With PET-OMat-S (machine-learned potential), we obtain for Cr substituting for Al (next to 6 Al and 8 Ru) in Ru2Al3 (I4/mmm) (1 in 15) an energy of substitution of 1.43 eV. With DFT-r2SCAN, we obtain for BaCa10Mg2 (Fmmm) an electric field gradient Vzz at Ba of -2.12 ×10²¹ V/m², an electric field gradient asymmetry η at the barium nucleus of 0.51, an absolute value of eQV_zz/h at the barium nucleus of 12.1 MHz, a max. NQR freq. (Ba) of 6.29 MHz, an electric field gradient Vzz at Mg of 0.59 ×10²¹ V/m² and an electric field gradient asymmetry η at the magnesium nucleus of 0.40. With DFT-r2SCAN, we obtain for Na5CoO2Te (P4/mmm) an absolute value of eQV_zz/h at the oxygen nucleus of 0.092 MHz, a max. NQR freq. (O) of 0.028 MHz, an electric field gradient Vzz at Te of 5.79 ×10²¹ V/m² and an electric field gradient asymmetry η at the tellurium nucleus of 0.00. With r²SCAN+rVV10, we obtain for Cs2Li2TiTe4 (C222) a minimum Ti–Te interatomic distance of 2.61 Å, a minimum Li–Te interatomic distance of 2.77 Å and a minimum Cs–Te interatomic distance of 3.89 Å. Calculations on C8H7NdO9 (P-1) with r²SCAN+rVV10 yield an electron occupation of the 5d subshell per neodymium atom of 1.1, a mean energy of the filled neodymium 5d states measured from the valence band edge of -3.97 eV, an electron occupation of the 1s subshell per hydrogen atom of 0.5, a mean energy of the filled hydrogen 1s states measured from the valence band edge of -5.49 eV, an electron occupation of the 2p subshell per carbon atom of 2.2 and a mean energy of the filled carbon 2p states measured from the valence band edge of -4.82 eV. Calculations on the (301) surface of LaF2 (I4/mmm) with DFT-r2SCAN yield a VBM depth below vacuum of 2.49 eV. Calculations on LaZn5(10-10) on ilmenite-type CaSnO3(10-14), fit 2 with r²SCAN+rVV10 yield a minimum interfacial distance of 2.25 Å and an interface dipole of -0.0180 eV. Calculations on Ru(0001) on ScPO4(100) (zircon structure) with r²SCAN+rVV10 with HSE06 band edges yield a φBn of 2.40 eV. With DFT-PBEsol, we obtain for BaLaNiSbO6 (Cm) (remark: doubtful) an electron band mass of 1.72 m0. With r²SCAN+rVV10 with HSE06 band edges, we obtain for a rubidium self-interstitial in ordered Cs0.4Rb0.6Br (C2/m) (in the growth that favours it most) a formation energy with the Fermi level at midgap of -0.97 eV. With DFT-HSE06, we obtain for the (1 1 0) surface plane of MgHf4Zr5 (P4/mmm) (8.9 Å film) a calculated E_gap of 0.00 eV. Calculations on CuSnF6 (P-1) (-4.5% uniaxial strain along [010]) with DFT-PBEsol (remark: without LO-TO splitting) yield a highest phonon wavenumber at q = 0 (without LO–TO splitting) of 580 cm-1.